| Crystal | Space group | Functional | Result |
|---|---|---|---|
| ZnCoFe4O8 | R3m | r2SCAN+U | unit-cell volume (hexagonal axes) 448.6 Å³; number of atoms in the cell 42; volume per atom 10.68 Å³ |
| TiNbTa8Mo2 | P-1 | PET-OMat-S (machine-learned potential) | unit-cell volume (Z = 1) 212.8 Å³; volume per atom 17.74 Å³ |
| Ga2Al5As5P2 | R3m | r²SCAN | unit-cell volume (hexagonal axes, 42 atoms) 929.5 Å³; volume per atom 22.13 Å³ |
| Re5As4 | I4/m, No. 87 | PET-OMAD-S (machine-learned potential) | unit-cell volume (18 atoms) 298.6 Å³ |
| Rb2PbO3 | Cmc21, No. 36 | GGA-PBE | unit-cell volume 514.3 Å³; number of formula units Z 4 |
| Y11Al20MoO48 | F222 | r²SCAN | unit-cell volume (Z = 4) 3453 Å³; volume per atom 10.79 Å³ |
| Ga2C | P63/mmc, No. 194 | optB88-vdW | unit-cell volume 86.92 Å³; number of formula units Z 2 |
| AlB2N3 | P-4m2, No. 115 | HSE06 | unit-cell volume 86.26 Å³; number of formula units Z 2; volume per atom 7.189 Å³ |
| Ca2La3H13 | C2/m, No. 12 | r²SCAN | unit-cell volume (36 atoms) 417.6 Å³ |
| SiO2N | Fdd2, No. 43 | r²SCAN | unit-cell volume 1965 Å³; number of formula units Z 32 |
| RuNi2Si3 | P-4m2, No. 115 | LDA | unit-cell volume (Z = 1) 77.85 Å³; volume per atom 12.97 Å³ |
| Ba2AgCuSb2 | P-6m2, No. 187 | HSE06 | unit-cell volume (6 atoms) 184.8 Å³ |
| Ti9Ru15Ge8 | F-43m, No. 216 | r²SCAN | unit-cell volume (Z = 4) 1777 Å³ |
| ordered Ba0.5Ca0.5Zn | Pmc21, No. 26 | r²SCAN | unit-cell volume (8 atoms) 257.6 Å³ |
| M'-YTaO4 | P2/c, No. 13 | GGA-PBEsol | unit-cell volume 145.3 Å³; number of atoms in the cell 12 |
| Mg2CdSb2 | P3m1, No. 156 | r²SCAN | unit-cell volume (Z = 1) 132.1 Å³ |
| SbAsSSe2 | C2/m, No. 12 | r2SCAN+D3(BJ) | unit-cell volume 485.9 Å³; number of atoms in the cell 20 |
| LaAlO | P4/nmm | HSE06 | unit-cell volume (6 atoms) 134.5 Å³ |
| Hf2Ti2Ru | R-3m, No. 166 | r²SCAN | unit-cell volume (hexagonal axes, Z = 3) 270.2 Å³; volume per atom 18.01 Å³ |
| CsTaMo3Se6S2 | P-6m2, No. 187 | r2SCAN+rVV10 | unit-cell volume 356.8 Å³; number of atoms in the cell 13; volume per atom 27.45 Å³ |
| K2NiF4-type K2MnF4 | - | HSE06 | unit-cell volume 233.9 Å³; number of atoms in the cell 14 |
| Ni2PdO4 | Cmmm, No. 65 | r2SCAN+U | unit-cell volume 149.2 Å³; number of formula units Z 2; volume per atom 10.66 Å³ |
| Na2PtO3 | Fddd | PET-MAD-S 1.6 (machine-learned potential) | unit-cell volume 1064 Å³; number of atoms in the cell 96 |
| LaFeNi8Ge4 | Fmm2 | r²SCAN | unit-cell volume (Z = 8) 1488 Å³; volume per atom 13.29 Å³ |